Simulation summary

compound; symmetry; system; theory; calculated energy gap [eV]
Pb0.489Mg0.511Se; Fm-3m; random alloy; HSE06 hybrid DFT; 1.86
orthorhombic SrBr₂·H₂O; Pnma; -; HSE06 hybrid DFT; 5.52